DFT (PBEsol) run on orthorhombic PtNiGe₂ (space group #31) finished: volume of the unit cell (8 atoms) = 117.8 Å³, volume per atom = 14.72 Å³
r2SCAN+rVV10 run on orthorhombic Y₆ZnTe₂ (space group #62) finished: volume of the unit cell = 1024 Å³, number of atoms in the cell = 36
PET-OMat-S (machine-learned potential) run on tetragonal Nb₃TiMo₄ (space group #123) finished: volume of the unit cell (Z = 1) = 133.3 Å³, volume per atom = 16.67 Å³
DFT (r2SCAN) run on KLiNb2O4 (space group P-3m1) finished: volume of the unit cell = 88.40 Å³, number of formula units Z = 1
vdW-DF2 run on orthorhombic GaAl₃N₃P (space group #38) finished: volume of the unit cell = 217.2 Å³, number of formula units Z = 2
DFT (r2SCAN) run on Pd4Zn2InSn (space group P4/mmm) finished: volume of the unit cell = 126.7 Å³, number of formula units Z = 1, volume per atom = 15.84 Å³
PET-OMat-S (machine-learned potential) run on orthorhombic NiWSi₄ (space group #22) finished: volume of the unit cell (Z = 4) = 321.1 Å³
vdW-DF run on tetragonal AgO₄I (space group #121) finished: volume of the unit cell = 212.1 Å³, number of formula units Z = 2, volume per atom = 17.68 Å³
r2SCAN+rVV10 run on trigonal Y₂PtP₂S (space group #147) finished: volume of the unit cell = 1434 Å³, number of formula units Z = 12
DFT (PBEsol) run on Sc5Al2N7 (space group C2/m) finished: volume of the unit cell = 291.9 Å³, number of atoms in the cell = 28
DFT (r2SCAN) run on monoclinic CdCuAg₄ (space group #12) finished: volume of the unit cell (12 atoms) = 201.6 Å³
DFT (PBEsol) run on monoclinic Mg₄Ag₅AuInHg (space group #10) finished: volume of the unit cell = 215.6 Å³, number of formula units Z = 1
DFT (r2SCAN) run on orthorhombic MgIr₄B₃ (space group #47) finished: volume of the unit cell = 188.6 Å³, number of formula units Z = 2
DFT (r2SCAN) run on cubic Ba₁₂MgAg₆ (space group #204) finished: volume of the unit cell = 1697 Å³, number of formula units Z = 2
PBE+D3(BJ) run on hexagonal Ga₂SeS (space group #186) finished: volume of the unit cell = 183.9 Å³, number of atoms in the cell = 8
hybrid DFT (HSE06) run on rhombohedral Ti₂CoIr₃ (space group #166) (remark: doubtful: the cells may be in different spin or electronic states, so their differences needn't come from the stated change) finished: volume of the unit cell (hexagonal axes, 18 atoms) = 261.5 Å³